Cr2 Ga1 O8 Rb1 (C2/m) by HSE06 → calculated Eg^dir 3.92 eV, calculated band-gap energy (incl. SOC) 3.76 eV
LiIn (Fd-3m) by LAK → formation energy per atom -0.32 eV atom⁻¹
C₁₉H₁₆N₂O₂S (P1̄) by r2SCAN+rVV10 shifted to the HSE06 gap → RI at 589 nm (vibration direction 26° from a) 1.57, n (λ = 589 nm, E at 33° to b) 2.09, index of refraction at 589 nm for light polarized 20° from the c-axis 2.28
K2 N6 Ni1 O12 Pb1 (Fm3̄) by r2SCAN+U → single-axis rms displacement u_rms (K, 0 K) 0.077 Å, single-axis rms displacement u_rms (Pb, 0 K) 0.036 Å, single-axis rms displacement u_rms (Ni, 0 K) 0.043 Å, single-axis rms displacement u_rms (N, 0 K) 0.061 Å, single-axis rms displacement u_rms (O, 0 K) 0.077 Å
Ag10PtAu (Fmmm) by r2SCAN (remark: doubtful: the k-mesh, or the interpolation on it, may be too coarse) → lattice parameter along the a axis 5.728 Å, unit-cell parameter b 8.284 Å, lattice parameter c 17.27 Å
P2 S1 Sc6 Se3 (C2/m) by r2SCAN → phosphorus electric field gradient (Vzz) 0.10 ×10²¹ V/m², η of the EFG at P 0.23, sulfur electric field gradient (Vzz) -0.27 ×10²¹ V/m², η of the EFG at S 0.98, modulus of the sulfur nuclear quadrupole coupling e²Qq/h 0.461 MHz, frequency of the uppermost S NQR line 0.264 MHz
K3Nb3O6(BO3)2 (P-62m) by r2SCAN shifted to the HSE06 gap → index of refraction at 589 nm for light polarized perpendicular to the c-axis 2.06, n (E ∥ c, λ = 589 nm) 2.12
Fe5 Ir3 (Cmmm) by r2SCAN → volume-specific absorption cross-section σ_abs/V of a small sphere in H₂O (400–700 nm) 12 μm²/μm³, volume-specific absorption cross-section σ_abs/V of a small sphere in H₂O (700–1350 nm) 5.3 μm²/μm³